{"formula": "gold monoselenide", "sg": "No. 12", "xc": "r²SCAN", "unit-cell volume [Å³]": 200.4, "number of atoms in the cell": 8}
{"formula": "Ag2Ga2STe3", "sg": "P3m1", "xc": "HSE06+D3(BJ)", "cell volume [Å³]": 202.0, "number of formula units Z": 1}